DFT results

Task: estimate the r²SCAN+rVV10 result for NpBr<sub>4</sub> [P2/c].
Answer: CBM effective mass 7.20 m_e

Q: What does DFT (r2SCAN) give for BaIr [P6<sub>3</sub>/mmc]?
A: The imaginary dielectric function ε<sub>2</sub> (interband only) at 0.5 eV is 7.2, the imaginary dielectric function ε<sub>2</sub> (interband only) at 0.75 eV is 5.6, the imaginary dielectric function ε<sub>2</sub> (interband only) at 1 eV is 4.4, the imaginary dielectric function ε<sub>2</sub> (interband only) at 1.25 eV is 6.6, the imaginary dielectric function ε<sub>2</sub> (interband only) at 1.5 eV is 19 and the imaginary dielectric function ε<sub>2</sub> (interband only) at 2 eV is 8.4.

Q: What does hybrid DFT (HSE06) give for the BaZrGeO<sub>5</sub>(100) surface [C2/c] (outermost layer O, subsurface O and BaZrGeO, from the bulk band edges)?
A: The surface EA is 1.88 eV.

Q: What does r²SCAN+U give for TaMo<sub>2</sub>O<sub>6</sub> [P4<sub>2</sub>nm]?
A: The hull distance is 16 meV atom⁻¹, the crystal density is 7.30 g/cc and the DFT+SOC formation energy is -2.483 eV/atom.

Q: What does DFT-PBEsol give for CuIn<sub>2</sub>Sn<sub>2</sub> [C2/c] (remark: without LO-TO splitting)?
A: The top zone-centre optical mode is 174 cm⁻¹.

Q: What does r²SCAN+U give for the (100) surface of MnGa2O4 [Fd-3m] (ending in half a plane of Mn over 2 O)?
A: The out-of-plane displacement of outer manganese atoms (positive away from the slab centre) is -0.60 Å.

Q: What does DFT (r2SCAN) give for gupeiite (Fe<sub>3</sub>Si) (-3% uniaxial strain along [111]) (remark: doubtful)?
A: The strain energy E<sub>s</sub> is 10.24 meV atom⁻¹ and the longitudinal stress in uniaxial tension (+) or compression (−) is -11.03 GPa.

Task: estimate the DFT (r2SCAN) result for YbFe<sub>2</sub>P<sub>2</sub> [I4/mmm].
Answer: EFG V<sub>zz</sub> (Fe) -0.39 ×10²¹ V/m², η of the EFG at Fe 0.00, EFG V<sub>zz</sub> (P) 5.41 ×10²¹ V/m² and η of the EFG at P 0.00

Task: estimate the rVV10 result for LaLu<sub>2</sub>F<sub>3</sub>At<sub>6</sub> [Cm] (remark: doubtful).
Answer: CBM effective mass 0.55 m_e

Q: What does DFT-PBEsol give for TiS<sub>2</sub> [Pca2<sub>1</sub>] (on the lattice of HfS2)?
A: The lowest ω<sub>opt</sub>(Γ) (< 0 if imaginary) is 51.74 cm⁻¹.

Q: What does DFT (r2SCAN) give for Ni<sub>8</sub>Ga<sub>2</sub>B [Immm]?
A: The 3d orbital population per Ni atom (occupied states) is 8.8, the occupied Ni 3d band centre relative to E<sub>F</sub> is -1.97 eV, the 4s orbital population per Ga atom (occupied states) is 1.3, the occupied Ga 4s band centre relative to E<sub>F</sub> is -7.71 eV, the 4p orbital population per Ga atom (occupied states) is 2.6 and the occupied Ga 4p band centre relative to E<sub>F</sub> is -4.10 eV.

Q: What does r²SCAN+rVV10 give for the Mo(100) (Im-3m)/Ca<sub>4</sub>As<sub>2</sub>O(001) (I4/mmm) interface?
A: The shortest distance across the interface is 2.90 Å and the interface dipole is 1.86 eV.

Q: What does DFT (r2SCAN) give for MnNiCu2 [I4/mmm]?
A: The EFG V<sub>zz</sub> (Mn) is 0.92 ×10²¹ V/m², the η of the EFG at Mn is 0.00, the abs(C<sub>Q</sub>) for Mn is 7.31 MHz, the highest-frequency Mn NQR line is 2.19 MHz, the EFG V<sub>zz</sub> (Ni) is -4.09 ×10²¹ V/m² and the η of the EFG at Ni is 0.00.

Q: What does DFT (r2SCAN) give for TbCo9Si2 [I41/amd] (remark: 4f moments left out)?
A: The largest site-resolved magnetic moment is 1.59 Bohr magnetons, the J<sub>s</sub> is 1.01 T, the abs((N_↑ − N_↓)/(N_↑ + N_↓)) at E<sub>F</sub> is 36 % and the magnetic energy difference ΔE = E<sub>other</sub> − E<sub>FM</sub> (lowest-energy other order) is 64 meV per magnetic atom.
In the lab, it shows a saturation moment per atom of 0.167 μB.

Task: estimate the r²SCAN+SOC result for LiAg<sub>3</sub>O<sub>2</sub> [Ibam] (remark: The undoped crystal's own electrons and holes change the coefficient by 10 μV/K or more up to 10¹⁸ per cm³ at 900 K, and the second set's often at heavier doping and lower temperature too. Those values hang on the gap, and on giving electrons and holes the same relaxation time. r2SCAN usually makes a gap too narrow. HSE06 gives these bands a gap of 1.83 eV).
Answer: intrinsic carrier concentration n<sub>i</sub> at T = 600 K 5.7e+15 cm⁻³ and intrinsic carrier concentration n<sub>i</sub> at T = 900 K 3.5e+17 cm⁻³

Q: What does r²SCAN+rVV10 give for the BiF<sub>3</sub>(010) (Pnma)/SnTe(100) (Fm-3m) interface?
A: The W<sub>sep</sub> is 0.317 J/m2, the shortest distance across the interface is 2.85 Å and the interface dipole is -0.0138 eV.

Q: What does r²SCAN+rVV10 give for monoclinic K<sub>2</sub>TeCl<sub>6</sub>?
A: The CBM effective mass is 1.00 m_e.

Task: estimate the r²SCAN+U result for CdUF<sub>6</sub> [Fm-3m].
Answer: hull distance 89 meV atom⁻¹ and crystal density 4.50 g/cc

Task: estimate the DFT (r2SCAN) result for Sr<sub>2</sub>MgAu<sub>4</sub>Ga<sub>3</sub> [P-4m2].
Answer: modulus of rigidity 19.3 GPa, modulus of elasticity in tension 53.1 GPa, lateral contraction ratio ν 0.38, crystal density 9.08 g/cc, bulk modulus B 71.5 GPa and Ranganathan–Ostoja-Starzewski anisotropy index 0.75

Task: estimate the DFT (r2SCAN) result for EuThGe<sub>2</sub>O<sub>7</sub> [C2].
Answer: magnetic moment on the europium atom 6.70 Bohr magnetons

Q: What does DFT (r2SCAN) give for CaZrO<sub>3</sub> [P4/mbm] (remark: has imaginary modes)?
A: The min. phonon freq. (imag. as negative) is -187 cm⁻¹, the frequency of the highest phonon mode is 829 cm⁻¹ and the highest zone-center longitudinal optical phonon frequency is 805 cm⁻¹.

Q: What does r²SCAN+rVV10 give for PtTe<sub>2</sub> [Cmcm]?
A: The modulus of rigidity is 39.1 GPa, the modulus of elasticity in tension is 98.6 GPa, the lateral contraction ratio ν is 0.26, the crystal density is 10.1 g/cc, the bulk modulus B is 63.0 GPa and the Ranganathan–Ostoja-Starzewski anisotropy index is 1.5.
In experiments on PtTe2 (moncheite, P-3m1), the density is 10.16 g/cm³.

Q: What does r²SCAN+SOC give for conduction-band electrons in lisiguangite (BiCuPtS<sub>3</sub>) (remark: The undoped crystal's own electrons and holes change the coefficient by 10 μV/K or more up to 10¹⁹ per cm³ at 600 K and up to 10²⁰ at 900 K, and the second set's often at heavier doping and lower temperature too. Those values hang on the gap, and on giving electrons and holes the same relaxation time. r2SCAN usually makes a gap too narrow)?
A: The thermopower at 900 K for a doping level of 1e+18 cm⁻³ is -65 μV K⁻¹, the thermopower at 900 K for a doping level of 1e+19 cm⁻³ is -137 μV K⁻¹, the thermopower at 900 K for a doping level of 1e+20 cm⁻³ is -264 μV K⁻¹ and the thermopower at 900 K for a doping level of 1e+21 cm⁻³ is -121 μV K⁻¹.

Task: estimate the r²SCAN with HSE06 band edges result for ZrAl3 on Ga2AsSb(110) (remark: this method failed its lab check).
Answer: n-type Schottky barrier height 0.14 eV and p-type Schottky barrier height 0.27 eV